{"formula": "Dy4 Mg1 Ru1", "sg": "F-43m, no. 216", "xc": "r²SCAN", "bulk modulus B0 [GPa]": 57}
{"formula": "Ge2 Mn1 Zr1", "sg": "P4/nmm, no. 129", "xc": "r²SCAN", "largest spin magnetic moment in an atom-centered sphere [μB]": 3.52}
{"formula": "SrYPt2P2", "sg": "P-3m1", "xc": "r²SCAN", "optical absorption per unit volume of a small spherical particle in water between 400 and 700 nm [μm²/μm³]": 25, "optical absorption per unit volume of a small spherical particle in water between 700 and 1350 nm [μm²/μm³]": 5.7}
{"formula": "S2 Se3 Sn4 Te3", "sg": "Cm, no. 8", "xc": "DFT-LDA", "cell volume per atom [Å3/atom]": 26}
{"formula": "C4 Hf1 W2 Zr1", "sg": "P2/m, no. 10", "xc": "PET-OMAD-S (machine-learned potential)", "frequency of the lowest Γ-point optical mode (negative values denote imaginary frequencies) [1/cm]": -95.11}
{"formula": "K1 O5 Pb1 V1", "sg": "C2/c, no. 15", "xc": "r²SCAN", "density of states effective mass for electrons [m0]": 1.1, "electron effective density of states (Nc) at room temperature [cm⁻³]": 3e+19, "CB1–CB2 separation [eV]": 2.16, "hole effective mass mh* [m0]": 4.2, "valence-band density-of-states effective mass [m0]": 6.8, "effective valence band density of states (300 K) [cm⁻³]": 4.4e+20}
{"formula": "F6 K2 Th1", "sg": "P-62m, no. 189", "xc": "r2SCAN+rVV10", "depth of the in-gap state of the self-trapped hole [eV]": 4.49, "STH binding energy [eV]": 1.765}
{"formula": "F2 Mg5 O8 Si2", "sg": "P2_1/c, no. 14", "case": "conduction-band electrons", "xc": "r2SCAN+SOC", "Seebeck coefficient (1e+18 cm⁻³ doping, 900 K) [μV/K]": -533, "Seebeck coefficient (1e+19 cm⁻³ doping, 900 K) [μV/K]": -336, "Seebeck coefficient (1e+20 cm⁻³ doping, 900 K) [μV/K]": -155}
{"formula": "Ag6 Ir1 Sc1", "sg": "Fm-3m, no. 225", "case": "in the ScIrRh6 lattice", "xc": "r²SCAN", "avg. NN distance rNN [Å]": 2.717, "average distance from the Ag site to its 12 nearest neighbors [Å]": 2.717}
{"formula": "Hg2 Pb1 S5 Se1 Zn3", "sg": "Cm, no. 8", "xc": "r2SCAN+rVV10", "calculated band-gap energy [eV]": 1.0}
{"formula": "vertical ZrS2/PtTeS heterostructure of monolayers", "xc": "r2SCAN+rVV10", "interfacial binding energy (Eb) [meV/Å^2]": 14.4, "interlayer distance d [Å]": 3.22, "interfacial dipole [eV]": -0.0375}
{"formula": "IrRu", "sg": "C2/m", "xc": "RPA@r2SCAN", "ΔE_mix vs. P63/mmc Ru and P63/mmc Ir [meV/atom]": -77.04}